Calculated properties

SrPd3Cu2 [P6/mmm]
functional: r²SCAN
energy above the ground-state hull: 2 meV per atom
E_coh: 4.04 eV atom⁻¹
N(EF): 0.36 per eV per atom
bare Sommerfeld coefficient: 5.04 mJ/(mol K²)
density ρ: 8.48 g/cm^3

Al4MnRh3 [Pmmm, No. 47]
functional: r²SCAN
energy above the ground-state hull: 39 meV per atom
E_coh: 5.16 eV atom⁻¹
N(EF): 0.35 per eV per atom
bare Sommerfeld coefficient: 6.64 mJ/(mol K²)
density ρ: 7.33 g/cm^3